Simulation summary

| Compound | Space group | Case | Functional | Remark | Result |
|---|---|---|---|---|---|
| amorphous Si66B34 oxide | - | - | r2SCAN+rVV10 | a learned potential made the glass | longitudinal speed of sound 5.22 km/s; transverse speed of sound 3.03 km/s |
| Sc6GeTe5 | C2/m | - | DFT (r2SCAN) | - | energy of the cheapest swap of two unlike atoms 0.48 eV |
| Sn2OBrF | Cmme | - | DFT (r2SCAN) | - | volume 20.5 Å³ per atom |
| NaCuHgSiS4 | I-4 | - | hybrid DFT (HSE06) | - | calculated band gap 1.85 eV |
| Fd-3m C(110) on R-3 ZnPtF6(01-12) | - | - | r2SCAN+rVV10 with HSE06 band edges | - | valence offset (film less substrate) 1.02 eV; conduction offset (film less substrate) 2.06 eV |
| C11H12N2O2 | P21 | - | r2SCAN+rVV10 shifted to the HSE06 gap | - | onset of direct absorption at 1 per μm 4.65 eV; calculated onset above band gap 0.03 eV; onset of direct absorption at 10 per μm 4.69 eV; direct absorption at 589 nm 0.00 per μm; efficiency of an ideal solar cell 0.5 μm thick by direct absorption 0.0 % |
| CuRhTi2 | P4/mmm | - | DFT (r2SCAN) | - | wavelength (dip in reflectance) 490 nm; reflectance (dip in reflectance) 39 % |
| TiIn3Al4N8 | P3m1 | - | DFT (PBEsol) | - | formation energy -0.82 eV per atom |
| TlCeTe2 | R-3m | - | r2SCAN+rVV10 | - | energy above hull 0.0 meV/atom; cohesive energy 4.17 eV/atom; density 6.79 g/cm³; formation energy with spin-orbit coupling -1.204 eV/atom |
| Mg4Bi2O9 | P-3c1 | Co(i) defect | the study of a defect (r2SCAN, against HSE06's band edges) | - | defect's formation energy in mid-gap, under the growth that favours it 0.67 eV; interstitial's formation energy in mid-gap, from its element -2.72 eV |
| ivsite (Na3HS2O8) | - | (010) surface plane, terminated by a half layer of Na, with O beneath | DFT (r2SCAN) | - | mean surface energy 0.39 J/m²; filled surface states above valence top 0.14 eV; mean tensile surface stress averaged over directions -0.2 N/m |
| calcium silicon nitride (CaSiN2) | Pna2_1 | - | DFT (r2SCAN) | - | shear modulus 71.3 GPa; Young's modulus 183 GPa; Poisson ratio 0.29; density 3.22 g/cm³; hydrostatic bulk modulus 128 GPa; universal anisotropy index 2.4 |